Ca3MgO (space group Pm-3m, cubic) by DFT (LDA) => volume of the unit cell (5 atoms) 113.0 Å³, volume per atom 22.61 Å³
antiperovskite Yb3SnO (space group Pm-3m) by DFT-r2SCAN => unit cell volume 107.8 Å³, number of formula units Z 1
ordered GaP0.25As0.25Sb0.5 (space group I-4, tetragonal) by PET-MAD-S 1.6 (machine-learned potential) => unit cell volume (16 atoms) 398.4 Å³
TlTaTeO6 (space group P312) by DFT-r2SCAN => unit cell volume (9 atoms) 150.7 Å³, volume per atom 16.74 Å³
MnFePdNi5 (space group P4/mmm, tetragonal) by DFT-PBEsol => volume of the unit cell 90.67 Å³, number of atoms in the cell 8
CaMg3Te4 (space group P4/mmm, tetragonal) by r2SCAN+rVV10 => cell volume 221.0 Å³, number of formula units Z 1
Cs2I4O11 (space group P21) by DFT-HSE06 => conventional cell volume 681.4 Å³, number of atoms in the cell 34
LuBi16Sc15O48 (space group R3) by r2SCANh => volume of the unit cell (hexagonal axes) 3331 Å³, number of formula units Z 3